DFT results

When F2NbS [P4/mmm, tetragonal] is calculated with PBE, the cell volume is 80.21 Å³ and the number of formula units Z is 1. We ran r2SCAN+rVV10 on Li3Np2RbS6 [C2/m, monoclinic] and found that its cell volume V (24 atoms) is 583.4 Å³ and its volume per atom is 24.31 Å³. When 3R graphite (carbon) is calculated with r2SCAN+rVV10, the conventional cell volume (hexagonal axes, 6 atoms) is 52.00 Å³. We ran LDA on CoNiSi4 [R-3m, rhombohedral] and found that its unit-cell volume (hexagonal axes) is 221.9 Å³ and its number of formula units Z is 3. When FeTa2O6 [P42/mnm] is calculated with r2SCAN+U, the unit cell volume is 209.3 Å³, the number of atoms in the cell is 18 and the volume per atom is 11.63 Å³. We ran r²SCAN on B24KN6Sb6Sc21 [P-62m, hexagonal] and found that its conventional cell volume (Z = 1) is 792.9 Å³. When La2PdPtBi2 [P-4m2] is calculated with HSE06, the unit cell volume is 164.8 Å³ and the number of atoms in the cell is 6. When MgBeSn2P2As2 [P1] is calculated with PET-OMat-S (machine-learned potential), the unit cell volume is 192.3 Å³ and the number of formula units Z is 1.